r2SCAN+rVV10 shifted to the HSE06 gap gives Sr2CaAs2 (P-3m1) a calculated absorption edge offset above Eg of 0.64 eV, a lowest photon energy with direct absorption coefficient α_dir ≥ 10 μm⁻¹ of 1.99 eV, an optical absorption coefficient for vertical transitions at a wavelength of 589 nm of 16 per μm and an ideal solar cell efficiency for a 0.5 μm thick absorber with direct absorption only of 20.5 %.
PBEsol predicts that CaLaRu4Ge4 (P4/mmm) (remark: without LO-TO splitting) has a highest phonon wavenumber at q = 0 (without LO–TO splitting) of 289 cm⁻¹.
r2SCAN gives Ba2PdAg (P4/mmm) a 5p orbital population per Ba atom (occupied states) of 6.0, a Ba 5p-band center vs. EF (occupied states) of -14.21 eV, a 4d orbital population per Pd atom (occupied states) of 9.7, a Pd 4d-band center vs. EF (occupied states) of -2.62 eV, a 4d orbital population per Ag atom (occupied states) of 9.9 and an Ag 4d-band center vs. EF (occupied states) of -4.95 eV.
r2SCAN gives V2RuIr5 (Amm2) a ħω_p of 4.52 eV, a vF,rms of 4.79 ×10⁵ m/s, a ρ0 × λ of 12.5 ×10⁻¹⁶ Ω m², a lowest plasma frequency ωp of 4.39 eV, a highest plasma frequency ωp in any direction of 4.68 eV and a ρλ along the most favorable axis of 12.3 ×10⁻¹⁶ Ω m².